Computed values

CsCrN6H18Cl4O8 (R-3, no. 148); r2SCAN+U+rVV10; first-order pressure coefficient of the electronic gap 95.6 meV/GPa; theoretical V(dE_g/dV) -2.09 eV; theoretical slope of the minimum direct gap vs. ln(V/V0) -2.10 eV; logarithmic volume derivative of the magnetic moment 0.03; hydrostatic bulk modulus 21.9 GPa
CaSrGeS4 (P2_1/m, no. 11); r2SCAN meta-GGA; first-order pressure coefficient of the electronic gap -6.6 meV/GPa; theoretical V(dE_g/dV) 0.25 eV; theoretical slope of the minimum direct gap vs. ln(V/V0) -0.92 eV; hydrostatic bulk modulus 38.2 GPa
tetragonal GeO2; r2SCAN meta-GGA; first-order pressure coefficient of the electronic gap 50.7 meV/GPa; theoretical V(dE_g/dV) -12.4 eV; theoretical slope of the minimum direct gap vs. ln(V/V0) -12.4 eV; hydrostatic bulk modulus 245 GPa; vs experiment: bulk modulus = 265 GPa (rutile, single crystal, isothermal, K' assumed 4, diamond anvil cell XRD)
Cu2Ba2F7 (P-1, no. 2); r2SCAN meta-GGA; first-order pressure coefficient of the electronic gap -1.4 meV/GPa; theoretical V(dE_g/dV) 0.05 eV; theoretical slope of the minimum direct gap vs. ln(V/V0) 0.00 eV; logarithmic volume derivative of the magnetic moment 0.05; hydrostatic bulk modulus 36.7 GPa
MoSc2O6 (P4_2/mnm, no. 136); r2SCAN meta-GGA; first-order pressure coefficient of the electronic gap 14.4 meV/GPa; theoretical V(dE_g/dV) -2.80 eV; theoretical slope of the minimum direct gap vs. ln(V/V0) -2.80 eV; hydrostatic bulk modulus 194 GPa
CdGeN2 (Pna2_1, no. 33); r2SCAN meta-GGA; first-order pressure coefficient of the electronic gap 36.8 meV/GPa; theoretical V(dE_g/dV) -5.97 eV; theoretical slope of the minimum direct gap vs. ln(V/V0) -5.05 eV; hydrostatic bulk modulus 162 GPa
GaCa2GeN (P2_1/m, no. 11); r2SCAN meta-GGA; first-order pressure coefficient of the electronic gap -10.2 meV/GPa; theoretical V(dE_g/dV) 0.60 eV; theoretical slope of the minimum direct gap vs. ln(V/V0) 0.87 eV; hydrostatic bulk modulus 58.5 GPa
Ca6Se5 (C2/m, no. 12); r2SCAN+rVV10; first-order pressure coefficient of the electronic gap -12.9 meV/GPa; theoretical V(dE_g/dV) 0.59 eV; theoretical slope of the minimum direct gap vs. ln(V/V0) 0.67 eV; hydrostatic bulk modulus 45.9 GPa
Ba2GdInSe5 (Cmc21); r2SCAN+rVV10; first-order pressure coefficient of the electronic gap -16.7 meV/GPa; theoretical V(dE_g/dV) 0.66 eV; theoretical slope of the minimum direct gap vs. ln(V/V0) 0.66 eV; logarithmic volume derivative of the magnetic moment 0.01; hydrostatic bulk modulus 39.4 GPa
Cd2Sb2O7 (Imma, no. 74); r2SCAN meta-GGA; first-order pressure coefficient of the electronic gap 44.0 meV/GPa; theoretical V(dE_g/dV) -7.53 eV; theoretical slope of the minimum direct gap vs. ln(V/V0) -7.53 eV; hydrostatic bulk modulus 171 GPa
MgCsAsO4 (R-3, no. 148); r2SCAN meta-GGA; first-order pressure coefficient of the electronic gap 88.7 meV/GPa; theoretical V(dE_g/dV) -4.05 eV; theoretical slope of the minimum direct gap vs. ln(V/V0) -4.33 eV; hydrostatic bulk modulus 45.7 GPa
BiMnIn2S6 (P21/m); r2SCAN+rVV10; first-order pressure coefficient of the electronic gap -54.7 meV/GPa; theoretical V(dE_g/dV) 1.94 eV; theoretical slope of the minimum direct gap vs. ln(V/V0) 1.68 eV; logarithmic volume derivative of the magnetic moment 0.22; hydrostatic bulk modulus 35.5 GPa